Calculated properties

| compound | symmetry | case | functional | remark | result |
|---|---|---|---|---|---|
| ZrNiGe | P6₃mc, no. 186 | - | PBEsol | - | heat of formation -0.85 eV per atom |
| Bi₂TiO₅ | Cmcm, no. 63 | - | r2SCAN shifted to the HSE06 gap | - | E_onset (direct absorption, α = 1/μm) 3.08 eV; calculated absorption edge offset above E_g 0.35 eV; E_onset (direct absorption, α = 10/μm) 3.42 eV; α_direct at λ = 589 nm 0.00 per μm; theoretical maximum power conversion efficiency of a 0.5 μm thick solar cell from direct absorption 3.6 % |
| Fr3Ca2I2Cl5 | I4/mmm | - | HSE06 | - | calculated band-gap energy 5.30 eV |
| K₂Li₂HfS₄ | C2/m, no. 12 | [010]–[001] shear strain: +3.38% | AM05 | - | calculated band-gap energy 1.47 eV |
| Li₃USn₂Se₆ | C2/m, no. 12 | - | r²SCAN | - | maximum spin moment within an atomic sphere 1.41 Bohr magnetons |
| Ag₄Au₂TaNbS₈ | P4̄m2, no. 115 | -1% (001) biaxial strain | HSE06 | without LO-TO splitting | top zone-centre optical mode 406 cm⁻¹ |
| Ni₈Ge₂Si | C2/m, no. 12 | - | r²SCAN | - | width of the photon-energy range with hyperbolic dispersion 0.00 eV; interband ε_2 averaged over 800–2500 nm 39 |
| CaAl₄S₇ | Pmn2₁, no. 31 | Li replacing Ca (Li_Ca) | r2SCAN with HSE06 band edges | - | photoluminescence linewidth at 300 K for recombination of a conduction-band electron with the defect in charge state 0 0.46 eV |